| Crystal | Space group | Functional | Remark | Total magnetic moment [μB per formula unit] |
|---|---|---|---|---|
| post-perovskite calcium iridate | - | GAM | doubtful; other calculations of this phase find no net moment | 0.81 |
| zinc orthosilicate-V | - | r2SCAN | - | 0.00 |
| CsLaVO4 | P4/nmm | r2SCAN | - | 0.00 |
| Zr₂ReIn | P4/mmm | r2SCAN | - | 0.00 |
| melilite-type dibarium magnesium disilicate | - | r2SCAN | - | 0.00 |
| MgV2P2O10 | C2/m | HSE12s | other calculations of this phase find no net moment | 2.00 |
| Ti₃Nb₃HgIn | R3 | r2SCAN | the magnetic order is undecided | 0.00 |
| MgZnSe₂ | Pna2₁ | r²SCAN+rVV10 | - | 0.00 |
| Ni₅Ge | C2/m | HISS | - | 3.10 |
| Li3Zr2TiRh3Sn2Ge | P4/nmm | r²SCAN+rVV10 | - | 0.00 |
| Sr₅VCr₄O₁₄ | P3̄m1 | PBE+U | another spin order may be lower | 1.01 |
| antiperovskite Er3InC | Pm-3m | r2SCAN | not the ground state | 9.00 |
| potassium iododichloride | R3̄m | PBE | - | 0.00 |
| HgPd₂Te₆ | R3̄ | r²SCAN+rVV10 | - | 0.00 |
| Ge3Se2Br2 | Cm | r²SCAN+rVV10 | - | 0.00 |
| Co₂Pt₂Cu | Imm2 | HSE06 | another spin order may be lower | 4.59 |